Formula, Space group, System, Theory, Remark, Result, observed
rhombohedral lutetium cobalt oxide LuCoO2, R-3m, -, r2SCAN+U, -, mean spins with what they induce (Co) 2 μB, -
CdHg2S3, C2, "Zn substituting for Hg, 1 in 8", RS-DDH, -, calculated widest gap near the Fermi level 2.150 eV; calculated gap between filled and empty levels 2.150 eV, -
RuO2(101)/BaSiO3(001) contact, -, -, r2SCAN+rVV10 with HSE06 band edges, this method failed a lab check: a barrier's change between two metals on one substrate, electron barrier 3.15 eV; hole barrier 3.31 eV, -
tetragonal Ni-Pd-Cu compound Ni2Pd3Cu, P4/mmm, -, r2SCAN, -, field gradient Vzz (Ni) 4.13 ×10²¹ V/m²; field gradient's asymmetry (Ni) 0.00; quadrupole coupling size (Ni) 16.2 MHz; highest NQR line (Ni) 8.09 MHz; field gradient Vzz (Cu) -0.65 ×10²¹ V/m²; field gradient's asymmetry (Cu) 0.00, -
Sr6Ga5N, R-3c, "(0001) surface, ending in 3 Sr over Ga", r2SCAN, -, work function 2.92 eV, -
SrMg3(CO3)4, R32, at 300 K, r2SCAN, -, isochoric heat capacity 2.43 MJ/(m³ K), -
MgPd2Zn2Ga2, R-3m, -, r2SCAN, -, shear modulus 38.2 GPa; Young's modulus 102 GPa; Poisson ratio 0.34; density 7.68 g/cm³; hydrostatic bulk modulus 99.7 GPa; universal anisotropy index 1.2, -
hexagonal dipotassium sulfide, P6_3/mmc, -, r2SCAN+rVV10, -, distance to the next valence band 0.47 eV, -
triclinic C16H11Cl2CuN3O2, P-1, -, HSE06, -, calculated band gap 3.29 eV, -
monoclinic ordered AgTe0.5S1.5, Cc, "Se at the S position (site 3 of 3), Se doping level: 16.7%", PBEsol, -, calculated widest gap near the Fermi level 0.808 eV; calculated gap between filled and empty levels 0.808 eV, -
rhombohedral AgBiP2Se6, R-3, -, r2SCAN and r2SCAN+rVV10, -, static permittivity 19.1, -
V2C, P-3m1, -, LDA, doubtful: it includes the strain energy of another functional's geometry, energy of formation -0.53 eV per atom, V2C (phase not stated): formation enthalpy -146 kJ/mol (298 K)